| Crystal | Space group | Case | Method | Frequency below which heat is carried (50%) [cm-1] | Frequency below which heat is carried (90%) [cm-1] |
|---|---|---|---|---|---|
| In4AsP3 | Amm2 | at 600 K | r2SCAN+rVV10 | 40 | 87 |